C54 titanium digermanide, dilute Sb dopant | r2SCAN meta-GGA (remark: it replaces Ge) | enthalpy of solution at saturation: 0.49 eV | volume change: 7.9 Å³ per solute atom
L12 Ni$_3$Pt in Pm-3m, dilute Fe dopant | r2SCAN meta-GGA (remark: it replaces Ni) | enthalpy of solution at saturation: 0.01 eV | volume change: 1.6 Å³ per solute atom | magnetic moment m of the solute: 3.3 μB
nickel nitride in P6$_3$22, dilute Au dopant | r2SCAN meta-GGA (remark: it replaces Ni) | enthalpy of solution at saturation: 1.97 eV | volume change: 8.6 Å³ per solute atom
α-ZrSi in Pnma, dilute Sb solute | r2SCAN meta-GGA (remark: it replaces Si) | enthalpy of solution at saturation: 1.23 eV | volume change: 10.3 Å³ per solute atom